| Compound | Space group | Theory | Result |
|---|---|---|---|
| B2 TmTl (100) on a tetragonal Ba2ZnN2 (001) substrate | - | r²SCAN+rVV10 | shortest distance across 2.10 Å |
| YRu4Sn6 | I-42m | r2SCAN | superconducting gap 0.11 meV; London penetration depth 160 nm; coherence length 220 nm; Sommerfeld coefficient with phonon enhancement 25 mJ/(K² mol of formula units); states of both spins at Fermi level 0.65 per eV per atom; plasma energy 1.5 eV |